compound & symmetry & functional & shear modulus of elasticity [GPa] & Young's modulus of elasticity [GPa] \\
\hline
AlTi$_2$O$_5$ & #36 & r²SCAN+U & 81 & 214 \\
PbThI6 & P-31c & r²SCAN+rVV10 & 6 & 14 \\